Computed values

At the r²SCAN level, La2GeF2 [No. 164] shows an ε(0) of 30.5.
According to GGA-PBEsol, Al2AsSb [No. 115] (remark: doubtful) has an ε(0) of 13.0.